Calculated properties

- CsZnCrSe3 in No. 63: r²SCAN+rVV10 density 5.22 g/cc, cohesive energy 3.40 eV/atom
- La4PdTl12 in No. 229: DFT-r2SCAN (remark: metallic, and in good metals electrons carry most of the heat) average sound velocity vm 1.74 km/s, max. P-wave velocity VP over all directions 2.90 km/s, slowest speed of sound in any crystal direction 1.51 km/s, acoustic impedance Z (polycrystal) 31.5 MRayl, κ_min (Cahill, 300 K) 0.36 W m⁻¹ K⁻¹
- lithium sulfide (Li2S) in No. 189: DFT-r2SCAN density 1.78 g/cc, ΔE vs. competing phases 73 meV per atom, cohesive energy 3.47 eV/atom [observed: Li2S (Fm-3m): cohesive energy = 3.59 eV per atom (heats of formation); Li2S (fluorite, Fm-3m): density = 1.63 g/cm³ (X-ray)]
- CuCdGaS3 in Cm: DFT-r2SCAN density 4.57 g/cc, ΔE vs. competing phases 28 meV per atom